| crystal | symmetry | theory | low-frequency dielectric constant |
|---|---|---|---|
| LaGa3O6 | Pc | PBEsol | 22.6 |
| monoclinic CuP2 (copper diphosphide) | P21/c | r2SCAN | 14.9 |